First-principles data

## lithium niobite (LiNbO2) (P6_3/mmc), gap: HSE06, wavelength: 800, thickness: 500
r²SCAN with independent particles and HSE06's gap results
variation of the optical absorption onset with polarisation: 0.53 eV
optical absorption coefficient α at 800 nm: 0.00 per μm
photovoltaic efficiency limit for an absorber thickness of 500 nm: 13.5 %
independent-particle electronic dielectric constant: 7.69